Ni2Zr2Ge3 (space group Cmcm) was studied in MACE-MPA-0 (machine-learned potential), where its unit cell volume (28 atoms) equals 445.5 Å³.
monoclinic Mg₂Si₂PSbAs₂ (space group No. 5) was studied in vdW-DF3-opt1, where its cell volume V equals 385.6 Å³ and its number of atoms in the cell equals 16.
Within DFT-PBEsol, tetragonal Ni₅Cu (space group No. 123) is found to have a conventional cell volume (Z = 1) of 63.13 Å³.
Within DFT-r2SCAN, orthorhombic CuAgO (space group No. 67) is found to have a conventional cell volume (12 atoms) of 181.0 Å³.
Within r²SCAN+D3(BJ), C6H11Cl3O2 (space group P21/c) is found to have a unit-cell volume (Z = 4) of 877.0 Å³.
orthorhombic GdCo₂Ni₂B (space group No. 35) was studied in DFT-r2SCAN, where its cell volume (Z = 4) equals 295.2 Å³.
Within SevenNet-0+D3(BJ) (machine-learned potential), monoclinic NaHO (space group P21/m) is found to have a volume of the conventional unit cell (Z = 2) of 60.44 Å³ and a volume per atom of 10.07 Å³.
Within DFT-PBEsol, Ba2Ag3Ga (space group Pmm2) is found to have a conventional cell volume of 167.2 Å³, a number of atoms in the cell of 6 and a volume per atom of 27.86 Å³.
monoclinic In₆Ga (space group No. 12) was studied in DFT-r2SCAN, where its conventional cell volume equals 358.7 Å³ and its number of formula units Z equals 2.
orthorhombic CsGdCdSe₃ (space group No. 63) was studied in revPBE+D3, where its unit cell volume (Z = 4) equals 746.2 Å³ and its volume per atom equals 31.09 Å³.
orthorhombic Pd₃Te₂ (space group No. 63) was studied in revTPSS, where its unit cell volume equals 382.8 Å³ and its number of formula units Z equals 4.
Within r²SCAN+SOC, IrPdAl4 (space group C2/m) is found to have a unit-cell volume (12 atoms) of 172.6 Å³.
Within DFT-PBEsol, cubic CoGe₂ (cobalt digermanide) (space group No. 225) is found to have a unit cell volume of 174.5 Å³ and a number of formula units Z of 4.
Within DFT-PBEsol, monoclinic Y₆P₅As (space group No. 12) is found to have a unit cell volume (24 atoms) of 534.6 Å³.
Within DFT-r2SCAN, monoclinic CaGe₄O₉ (space group No. 5) is found to have a unit cell volume (Z = 2) of 340.8 Å³.
Within DFT-r2SCAN, Y3CuZn2 (space group P4/mmm) is found to have a unit-cell volume of 132.1 Å³, a number of formula units Z of 1 and a volume per atom of 22.01 Å³.
monoclinic C₂H₂Cl₄ (space group No. 14) was studied in rVV10, where its conventional cell volume (Z = 2) equals 270.4 Å³.
rhombohedral NiAg₃Al₃ (space group No. 160) was studied in DFT-PBEsol, where its cell volume (hexagonal axes, 21 atoms) equals 321.0 Å³.
Within PET-OMat-S (machine-learned potential), monoclinic K₂BaCd₂Se₄ (space group No. 12) is found to have a cell volume V of 618.1 Å³ and a number of atoms in the cell of 18.
Within SevenNet-l3i5 (machine-learned potential), tetragonal Li₄HfS₄ (space group No. 121) is found to have a cell volume V of 404.8 Å³ and a number of formula units Z of 2.
orthorhombic Hf₃C (space group No. 71) was studied in DFT-PBEsol, where its unit cell volume (Z = 2) equals 142.4 Å³.
Within DFT-r2SCAN, MgAgP (space group P4/nmm) is found to have a cell volume (Z = 2) of 105.9 Å³ and a volume per atom of 17.66 Å³.
tetragonal Ti₃VCN₃ (space group No. 99) was studied in GFN1-xTB (tight binding), where its conventional cell volume (Z = 1) equals 70.33 Å³.
orthorhombic CoPTe (space group No. 61) was studied in HSEsol, where its cell volume V (24 atoms) equals 388.1 Å³ and its volume per atom equals 16.17 Å³.